Simulation summary

Crystal, Space group, Theory, Volume of the unit cell (8 atoms) [Å³]
3C-silicon carbide, F-43m, PBE, 83.90